Simulation summary

Crystal & Space group & System & Theory & Remark & Result \\
\hline
melt-quenched amorphous As–Te–Se (23 at.% As, 36 at.% Te and 41 at.% Se) & - & - & r2SCAN+rVV10 & a learned potential made the glass & density 4.983 g/cc; Young's modulus (Y) 16.952 GPa; mean number of nearest neighbours 2.307; average bond distance 2.559 angstrom; formation energy per atom (E_form) 0.046 eV per atom \\
monoclinic nickel scandium rhodium oxide NiScRhO5 & P21/c, #14 & - & r2SCAN+U & - & density 5.41 g/cc; density of states at the Fermi energy 0.293 per eV per atom \\
orthorhombic HgCdSeTe & Pmm2, #25 & ordered, space group Pmm2, 67% unlike pairs & r²SCAN & - & density 6.683 g/cc; mean NN distance 2.724 angstrom \\
a-Fe–Ni–W–B (55 at.% Fe, 22 at.% Ni, 11 at.% W and 12 at.% B) & - & - & r²SCAN & a learned potential made the glass & density 9.526 g/cc; mean number of nearest neighbours 12.295; average bond distance 2.530 angstrom; formation energy per atom (E_form) 0.109 eV per atom \\
NaHgSb & P63mc & - & r²SCAN & - & density 7.30 g/cc; ΔE vs. competing phases -36 meV/atom; cohesion energy 1.71 eV per atom; density of states at the Fermi energy 0.04 per eV per atom \\
KNaTiF6 & P312 & - & r²SCAN & - & density 2.52 g/cc; ΔE vs. competing phases 17 meV/atom; cohesion energy 4.80 eV per atom \\
trigonal mercury rhenium oxide Hg2Re3O12 & P-3, #147 & - & r²SCAN & - & density 5.00 g/cc; cohesion energy 4.82 eV per atom \\
amorphous Si65Al23Ca12 oxynitride with 36% N & - & - & r2SCAN+rVV10 & a learned potential made the glass & density 2.780 g/cc; Young's modulus (Y) 128.046 GPa; mean cation coordination number 4.299; average bond distance 1.849 angstrom; formation energy per atom (E_form) -2.336 eV per atom \\
hexagonal lanthanum platinum boride LaPt2B & P6222, #180 & - & r²SCAN & - & density 12.62 g/cc; ΔE vs. competing phases -14 meV/atom; cohesion energy 6.38 eV per atom; density of states at the Fermi energy 0.26 per eV per atom \\
monoclinic zirconium ruthenium silicide Zr15RuSi16 & C2, #5 & - & r²SCAN & - & density 5.74 g/cc; ΔE vs. competing phases 67 meV/atom; cohesion energy 6.09 eV per atom; density of states at the Fermi energy 0.44 per eV per atom \\
orthorhombic Cd17Ge2Te17 & Pmm2, #25 & - & r2SCAN+rVV10 & - & density 5.74 g/cc; ΔE vs. competing phases 43 meV/atom; cohesion energy 2.48 eV per atom \\
Cs3RbPb2Si2 & I-4c2 & - & r²SCAN & - & density 4.62 g/cc; ΔE vs. competing phases 28 meV/atom; cohesion energy 2.47 eV per atom \\